According to r2SCAN meta-GGA, Ca3Mg2Al9 in Immm has a unit cell volume of 595.8 Å³, a number of formula units Z of 2 and a volume per atom of 21.28 Å³.

At the MACE-MPA-0 (machine-learned potential) level, Ag2CuAl in P3m1 shows a unit cell volume (Z = 1) of 63.82 Å³ and a volume per atom of 15.96 Å³.

According to r2SCAN meta-GGA, Ca2PtGaO6 in R-3 has a unit cell volume (hexagonal axes) of 338.3 Å³ and a number of atoms in the cell of 30.

At the r2SCAN meta-GGA level, Li7Rh in P-6m2 shows a unit cell volume (Z = 1) of 127.3 Å³.

According to DFT (PBE), PdSn4 in Ccce has a unit cell volume (20 atoms) of 509.9 Å³.

According to HSE06 hybrid DFT, FeAlTeO6 in P-31c has a unit cell volume (18 atoms) of 183.1 Å³.

According to optB88-vdW, In4GaP4Bi in Imm2 has a unit cell volume of 550.3 Å³, a number of formula units Z of 2 and a volume per atom of 27.52 Å³.

At the r2SCAN+rVV10 level, Ge2Si3C3Sn2 in R3m shows a unit cell volume (hexagonal axes) of 484.1 Å³ and a number of formula units Z of 3.

According to PET-OMat-S (machine-learned potential), MnPt4Co5 in P4/m has a unit cell volume of 124.4 Å³ and a number of formula units Z of 1.

At the r2SCAN meta-GGA level, Bi2HgSnF5 in P-1 shows a unit cell volume of 369.4 Å³ and a number of formula units Z of 2.

According to SevenNet-l3i5 (machine-learned potential), In3GaAl2As6 in Cm has a unit cell volume of 638.3 Å³ and a number of atoms in the cell of 24.

According to r2SCAN meta-GGA, Ga2PAs in Pca21 has a unit cell volume of 317.6 Å³ and a number of formula units Z of 4.

At the r2SCAN meta-GGA level, TiMo in Pm-3m shows a unit cell volume of 31.36 Å³ and a number of atoms in the cell of 2.

According to PBE+U, K2CdCrF7 in Imma has a unit cell volume (44 atoms) of 728.2 Å³.

At the TM level, MgTlBi in F-43m shows a unit cell volume (12 atoms) of 350.8 Å³.

At the DFT (PBE) level, HfFeSi2 in Immm shows a unit cell volume (Z = 12) of 671.0 Å³.

According to r2SCAN meta-GGA, HfPt2Au in P4/mmm has a unit cell volume (Z = 1) of 67.33 Å³.

At the PET-MAD-S 1.6 (machine-learned potential) level, AuAs in I4/mmm shows a unit cell volume of 160.5 Å³ and a number of atoms in the cell of 8.

At the PET-OMat-S (machine-learned potential) level, TiCuZnGa in Pmmm shows a unit cell volume of 58.20 Å³ and a number of formula units Z of 1.

According to PET-OMat-S (machine-learned potential), L12 TaRh3 has a unit cell volume of 58.99 Å³ and a number of formula units Z of 1.

According to r2SCAN meta-GGA, HgAl2F6 in Fd-3m has a unit cell volume of 931.0 Å³, a number of atoms in the cell of 72 and a volume per atom of 12.93 Å³.

According to r2SCAN+rVV10, SrCuF4 in Pnma has a unit cell volume of 326.9 Å³ and a number of formula units Z of 4.

According to DFT-LDA, Pd3Mg in Fmmm has a unit cell volume of 232.4 Å³ and a number of formula units Z of 4.

At the PET-MAD-S 1.6 (machine-learned potential) level, Cr3C2 in Cmcm shows a unit cell volume of 176.7 Å³ and a number of atoms in the cell of 20.